Q: What does RPA@PBEsol give for Ni5Al3 in P3m1 (spins ferromagnetic) (remark: doubtful: it includes the strain energy of another functional's geometry)?
A: The heat of formation is -0.12 eV/atom.